{"compound": "hexagonal Y3NiAlS7", "space_group": "P63", "system": "at T = 300 K", "method": "r2SCAN", "grain-interior phonon thermal conductivity parallel to a at 100 nm grain size [W/m-K]": 1.2, "b-axis lattice thermal conductivity of a single 100 nm grain [W/m-K]": 1.2, "lattice thermal conductivity along the c axis within a single 100 nm grain [W/m-K]": 2.0}
{"compound": "ZnHfO3", "space_group": "R3c", "system": "+0.75% uniaxial strain along [1-100]", "method": "HSE06", "calculated E_gap [eV]": 5.34}
{"compound": "triclinic HgInAlTe2Se2", "space_group": "P1", "method": "r2SCAN+rVV10 shifted to the HSE06 gap", "calculated onset energy in excess of the band gap Eg [eV]": 0.14, "direct absorption edge (α = 10 μm⁻¹) [eV]": 2.58, "optical absorption coefficient for vertical transitions at a wavelength of 589 nm [per μm]": 3.0, "ideal solar cell efficiency for a 0.5 μm thick absorber with direct absorption only [%]": 24.9}
{"compound": "orthorhombic Ir2TaSi", "space_group": "Cmcm", "method": "r2SCAN", "ρλ along the worst axis [×10⁻¹⁶ Ω m²]": 24.8}
{"compound": "tetragonal Fe9BeAl17", "space_group": "P4/mmm", "method": "r2SCAN+DMFT at 600 K with a fixed double counting", "DMFT magnetic-ion character of the band-edge states (lesser of the two edge values, 0 if there is no gap or a broad band defines it) [%]": 0.00}
{"compound": "trigonal Ba3Mg2Cu2Sb4", "space_group": "P-3m1", "method": "HSE06 + SOC", "intrinsic Seebeck coefficient at 300 K [μV K⁻¹]": 491, "intrinsic Seebeck coefficient at 600 K [μV K⁻¹]": 192, "intrinsic Seebeck coefficient at 900 K [μV K⁻¹]": 98}
{"compound": "hexagonal RbLiSeO4", "space_group": "P63", "method": "r2SCAN", "E_hull [meV per atom]": 0.0, "cohesive energy [eV per atom]": 3.88, "ρ_calc [g cm⁻³]": 3.38}
{"compound": "orthorhombic ScFe3B4", "space_group": "Cmcm", "method": "r2SCAN", "first-neighbor distance r(B–B) [Å]": 1.91, "NN Fe–B separation [Å]": 2.05, "NN Sc–B separation [Å]": 2.47}
{"compound": "orthorhombic Ta2NbMoB4", "space_group": "Amm2", "method": "r2SCAN", "calculated E_gap [eV]": 0.00}
{"compound": "trigonal CaSc2S3", "space_group": "P-3m1", "method": "r2SCAN", "D(EF) [per eV per atom]": 0.33}
{"compound": "orthorhombic silver tetrafluoroborate", "space_group": "Pnma", "method": "HSE06", "calculated E_gap [eV]": 5.36}
{"compound": "tetragonal ZrNbMn", "space_group": "I4mm", "method": "r2SCAN", "atomic volume [Å³ per atom]": 18.6}
{"compound": "monoclinic Li4Ni3Sn3Sb2O16", "space_group": "Cm", "method": "r2SCAN+U", "minimum optical phonon frequency at q = 0 [cm⁻¹]": 93}
{"compound": "monoclinic Si3C2", "space_group": "Cm", "method": "r2SCAN", "wavenumber of the lowest-lying optical phonon at the Brillouin zone centre (negative if imaginary) [cm⁻¹]": 166.6}
{"compound": "rhombohedral ordered In0.6Al0.4P", "space_group": "R3m", "system": "biaxially strained by -3% in the (11-20) plane", "method": "r2SCAN", "cell length c [Å]": 48.26, "ρ_calc [g cm⁻³]": 4.057, "⟨dNN⟩ [Å]": 2.407, "minimum first-shell coordination distance d_min of P [Å]": 2.315, "longest P bond length in the first coordination shell [Å]": 2.517, "ε⊥ (normal to the (11-20) plane) [%]": 2.230}
{"compound": "Fr2SbCl5", "space_group": "I4mm", "method": "r2SCAN+rVV10", "mh (∥ ab) [m_0]": 1.9}